Simulation summary

Pt2AgS3 (P-3m1), element: Ag by r2SCAN, harmonic => upper edge divided by lower edge of the lowest-frequency gap in the r2SCAN phonon spectrum (set to 1 without a gap) 1.32, r2SCAN-calculated energy of zero-point motion 38.2 meV per atom, DFT (r2SCAN) vibrational entropy at T = 298 K 190.2 J/(mol K), mean vibration frequency of silver atoms with the r²SCAN meta-GGA 84 cm^-1, silver mean force constant ⟨F⟩ calculated with r2SCAN 50 N/m, RMS displacement of Ag along one axis at 0 K (r2SCAN) 0.0465 Å